Calculations on BaCu13 (Fm-3c) with r²SCAN yield a bulk elastic modulus of 111 GPa.
With r²SCAN, we obtain for GaEu₃O₆ (Cmc2₁) a density of states effective mass for electrons of 23 m0, an effective conduction band density of states (300 K) of 2.7e+21 cm^-3, an E(next same-spin CB) − E(lowest CB) of 0.00 eV, a spin splitting between the conduction band edges of 3.34 eV, a mh of 4.8 m0 and a mdh* of 3.0 m0.
Calculations on Re₆Sr₂S₁₁ (R-3c) with r²SCAN yield a phonon free energy Fph(50 K) of 43 meV/atom, a phonon free energy Fph(100 K) of 40 meV/atom, a phonon free energy Fph(200 K) of 26 meV/atom, a phonon free energy Fph(298 K) of 2 meV/atom, a phonon free energy Fph(600 K) of -111 meV/atom and a phonon free energy Fph(1000 K) of -320 meV/atom.
With HSE, we obtain for CaNiSbO₉P₂ (Pnma) a max. abs. magnetic moment per Ni atom (within atomic spheres) of 1.75 Bohr magnetons, a max. abs. magnetic moment per O atom (within atomic spheres) of 0.14 Bohr magnetons and a max. abs. magnetic moment per Sb atom (within atomic spheres) of 0.12 Bohr magnetons.
With r2SCAN on a learned potential's paths, we obtain for nickel diffusing interstitially in ordered NiGe₀.₁₂₅Si₀.₈₇₅ (P-1) (path: the easiest) a migration energy barrier of 2.13 eV.
Calculations on Ni₇Sr₃B₂ (R-3m) with r²SCAN yield a n(Ni 3d) per atom summed over filled states of 8.9, a nickel 3d band centre (filled states only, Fermi level at zero) of -1.92 eV, a n(B 2p) per atom summed over filled states of 2.8 and a boron 2p band centre (filled states only, Fermi level at zero) of -4.11 eV.
Calculations on Ga₂BaSe₄ (I422) with r2SCAN and r2SCAN+rVV10 yield a static dielectric constant κ of 9.6.
With r2SCAN+rVV10, we obtain for Bi₂In₂Au₂Pt (C2/m) a bulk elastic modulus of 88 GPa.